With PET-OMAD-S (machine-learned potential), we obtain for SnGe6Si [R3m] a cell volume (hexagonal axes) of 572.6 Å³ and a number of atoms in the cell of 24.

With PET-MAD-S 1.6+D3(BJ) (machine-learned potential), we obtain for KRbMg3GeP4 [P2] a cell volume (Z = 1) of 244.6 Å³ and a volume per atom of 24.46 Å³.

Calculations on Na2Co12P7 [P-6] with r²SCAN yield a cell volume of 239.8 Å³, a number of formula units Z of 1 and a volume per atom of 11.42 Å³.

Calculations on Na2HgSnS4 [Pmn21] with GGA-PBE yield a cell volume of 449.0 Å³ and a number of formula units Z of 2.

Calculations on Ca3MgAsSe2Cl [Immm] with PET-OMAD-S (machine-learned potential) yield a cell volume of 383.5 Å³, a number of atoms in the cell of 16 and a volume per atom of 23.97 Å³.

With r²SCAN, we obtain for Na2UTiN4 [P2/m] a cell volume of 103.2 Å³ and a number of formula units Z of 1.

Calculations on NbW3Se8 [Pmm2] with optB88-vdW yield a cell volume of 262.1 Å³ and a number of formula units Z of 1.

Calculations on rhombohedral Bi [R-3m] with GGA-PBE yield a cell volume (hexagonal axes) of 220.1 Å³ and a number of atoms in the cell of 6.

With SevenNet-0 (machine-learned potential), we obtain for Ni2AgSn [Amm2] (remark: doubtful: it relaxed to a cell whose proportions differ from the given one's by over 8%) a cell volume (16 atoms) of 244.0 Å³.

With GGA-PBEsol, we obtain for InAlO3 [P63/mmc] a cell volume of 109.3 Å³ and a number of formula units Z of 2.

Calculations on Zr2Ag [I4/mmm] with GGA-PBE yield a cell volume (6 atoms) of 128.9 Å³.

With GGA-PBE, we obtain for IrCo5 [Amm2] a cell volume (12 atoms) of 138.9 Å³.